First-principles data

compound  space group  theory  result
Sc3CuO5  C2/c  r²SCAN+U  unit cell volume 423.7 Å³; number of atoms in the cell 36
Zn2CdMgO4  P3m1  GGA-PBEsol  unit cell volume 206.0 Å³; number of formula units Z 2; volume per atom 12.87 Å³
GeSnO4  Cmmm  MS2  unit cell volume 129.8 Å³; number of atoms in the cell 12
CaLi4N2  I41/amd  GGA-PBEsol  unit cell volume 353.7 Å³; number of atoms in the cell 28; volume per atom 12.63 Å³
VNbRb2O2I8  P-1  r²SCAN+D3(BJ)  unit cell volume (Z = 1) 461.6 Å³
Sc2InLaO6  R3  GGA-PBEsol  unit cell volume (hexagonal axes, 30 atoms) 421.9 Å³
W2CrSe4S2  Pc  r²SCAN+rVV10  unit cell volume (Z = 2) 350.5 Å³
Sn3VS4Te4  P3m1  r²SCAN+rVV10  unit cell volume (12 atoms) 315.8 Å³; volume per atom 26.31 Å³
InLi2ICl2  I-42m  LDA  unit cell volume 593.9 Å³; number of atoms in the cell 24
VTi2S3  P6322  vdW-DF2  unit cell volume 189.2 Å³; number of formula units Z 2
Pt5Zr  P2/m  r²SCAN  unit cell volume 96.24 Å³; number of formula units Z 1; volume per atom 16.04 Å³
Mg2RbHTe2  P4/mmm  r²SCAN+rVV10  unit cell volume (Z = 1) 157.3 Å³
Al4GaN5  I-4  PET-MAD-S 1.6 (machine-learned potential)  unit cell volume 212.6 Å³; number of atoms in the cell 20
MoCa3O5  C2/c  r²SCAN  unit cell volume (108 atoms) 1400 Å³
W3GeSi5  C2  GGA-PBEsol  unit cell volume (18 atoms) 245.1 Å³
Ga4Se3S5  P1  PET-OMat-S (machine-learned potential)  unit cell volume 303.2 Å³; number of atoms in the cell 12
Hg3SeTe2  I-4m2  PET-OMAD-S (machine-learned potential)  unit cell volume 391.9 Å³; number of atoms in the cell 12; volume per atom 32.66 Å³
TaW3Mo  Fmm2  r²SCAN  unit cell volume 324.0 Å³; number of atoms in the cell 20
LiNi2Ge  Immm  PET-OMat-S (machine-learned potential)  unit cell volume (Z = 2) 90.96 Å³; volume per atom 11.37 Å³
NiTi7Si8  Cm  MACE-MPA-0 (machine-learned potential)  unit cell volume 463.6 Å³; number of formula units Z 2
Li2RbTlSe2  P4mm  MACE-MPA-0 (machine-learned potential)  unit cell volume (Z = 1) 160.0 Å³
LiCaH3  Pm-3m  r²SCAN  unit cell volume 47.00 Å³; number of atoms in the cell 5; volume per atom 9.400 Å³
Al2TeSe  P-6m2  LDA  unit cell volume (16 atoms) 434.8 Å³; volume per atom 27.18 Å³
Cr2La2BaO7  I4/mmm  r²SCAN+U  unit cell volume 314.6 Å³; number of atoms in the cell 24